{"compound": "La2Rh4CuGa3", "space_group": "No. 115", "method": "r²SCAN", "colour CIELAB (L*)": 80, "colour CIELAB (a*)": -1, "colour CIELAB (b*)": 5, "colour CIELAB (C*)": 5}
{"compound": "MoAlSb", "space_group": "No. 107", "method": "r²SCAN", "colour CIELAB (L*)": 78, "colour CIELAB (a*)": 0.00, "colour CIELAB (b*)": 2, "colour CIELAB (C*)": 2}
{"compound": "NbAuAl", "space_group": "No. 107", "method": "r²SCAN", "colour CIELAB (L*)": 77, "colour CIELAB (a*)": 5, "colour CIELAB (b*)": -4, "colour CIELAB (C*)": 6}
{"compound": "YCo3Si7", "space_group": "No. 167", "method": "r²SCAN", "colour CIELAB (L*)": 77, "colour CIELAB (a*)": 0.00, "colour CIELAB (b*)": 2, "colour CIELAB (C*)": 2}
{"compound": "Fe2MnGa", "space_group": "I4/mmm", "method": "r²SCAN", "colour CIELAB (L*)": 78, "colour CIELAB (a*)": 4, "colour CIELAB (b*)": 5, "colour CIELAB (C*)": 7}
{"compound": "Ba2Pd4InGe3", "space_group": "No. 115", "method": "r²SCAN", "colour CIELAB (L*)": 84, "colour CIELAB (a*)": -6, "colour CIELAB (b*)": 22, "colour CIELAB (C*)": 23}
{"compound": "YMg2Ag4Zn", "space_group": "R-3m", "method": "r²SCAN", "colour CIELAB (L*)": 82, "colour CIELAB (a*)": 5, "colour CIELAB (b*)": 0.00, "colour CIELAB (C*)": 5}
{"compound": "BaAg", "space_group": "No. 63", "method": "r²SCAN", "colour CIELAB (L*)": 76, "colour CIELAB (a*)": 1, "colour CIELAB (b*)": 6, "colour CIELAB (C*)": 6}
{"compound": "La2AgZn6", "space_group": "No. 225", "method": "r²SCAN", "colour CIELAB (L*)": 86, "colour CIELAB (a*)": -1, "colour CIELAB (b*)": 9, "colour CIELAB (C*)": 9}
{"compound": "Ca3Mg4Ga4", "space_group": "No. 71", "method": "r²SCAN", "colour CIELAB (L*)": 84, "colour CIELAB (a*)": -4, "colour CIELAB (b*)": 0.00, "colour CIELAB (C*)": 4}
{"compound": "Y2ScSi2", "space_group": "No. 127", "method": "r²SCAN", "colour CIELAB (L*)": 74, "colour CIELAB (a*)": 0.00, "colour CIELAB (b*)": -2, "colour CIELAB (C*)": 2}
{"compound": "Ti2VPt", "space_group": "No. 131", "method": "r²SCAN", "colour CIELAB (L*)": 84, "colour CIELAB (a*)": 1, "colour CIELAB (b*)": 6, "colour CIELAB (C*)": 6}